HSE06@PBE run on IrLiCs2C6N6 (space group Fm-3m, #225), (001) in-plane biaxial strain of +3.6%, no out-of-plane cell relaxation finished: computed Eg^dir = 6.853 eV
GW (G0W0@PBEsol) run on ZnO (zinc monoxide) finished: computed Eg^dir = 2.049 eV [experiment: band gap = 3.44 eV]